First-principles data

Crystal & Space group & System & Method & Band gap of the bands used, in HSE06 with spin-orbit coupling [eV] \\
\hline
Ga2Ag2TeSe3 & C2, No. 5 & - & r²SCAN's bands fitted to HSE06's (with spin-orbit coupling) & 1.25 \\
Cu2BaO4 & I4_1/a, No. 88 & temperature: 900, bands: hse06, carriers: electrons, doping: 19 & r²SCAN's bands fitted to HSE06's (with spin-orbit coupling) & 2.23 \\
Co2Si-type Sr2Ge & - & - & r²SCAN's bands fitted to HSE06's (with spin-orbit coupling) & 0.83 \\
TlInS2-III & P63/mmc & temperature: 600, bands: hse06, carriers: electrons, doping: 19 & r²SCAN's bands fitted to HSE06's (with spin-orbit coupling) & 0.82 \\